revPBE+D3 predicts that rutile iridium dioxide has a spin magnetic moment μ$_{S}$ on the iridium atom of 0.00 μB.